With DFT (r2SCAN), we obtain for monoclinic W-Ta-Mo compound W$_{4}$Ta$_{3}$Mo (Pm) a cell volume V (Z = 1) of 135.7 Å³ and a volume per atom of 16.96 Å³.
Calculations on trigonal lanthanum scandium nitride (LaSc$_{5}$N$_{6}$) (P-3m1) with r2SCAN+SOC yield a cell volume V (12 atoms) of 148.9 Å³ and a volume per atom of 12.41 Å³.
With SevenNet-l3i5 (machine-learned potential), we obtain for tetragonal tantalum aluminum phosphide (Ta$_{8}$AlP$_{3}$) (P422) a cell volume V of 192.5 Å³ and a number of formula units Z of 1.
With r2SCAN+rVV10, we obtain for rhombohedral Sb$_{8}$Te$_{3}$ (R-3m) a cell volume V (hexagonal axes, 33 atoms) of 1042 Å³.
Calculations on monoclinic Ga$_{6}$PSb$_{3}$As$_{2}$ (C2) with hybrid DFT (HSE06) yield a cell volume V (24 atoms) of 608.7 Å³ and a volume per atom of 25.36 Å³.
Calculations on LaHAt2 (#160) with r2SCAN+D3(BJ) yield a cell volume V (hexagonal axes, 12 atoms) of 380.7 Å³.
Calculations on monoclinic potassium copper neptunium sulfide (K$_{2}$Cu$_{2}$NpS$_{4}$) (C2/m) with DFT (r2SCAN) yield a cell volume V of 400.7 Å³, a number of atoms in the cell of 18 and a volume per atom of 22.26 Å³.
Calculations on Hf4ZrC4O (R3m) with MACE-MPA-0 (machine-learned potential) yield a cell volume V (hexagonal axes, Z = 3) of 375.9 Å³.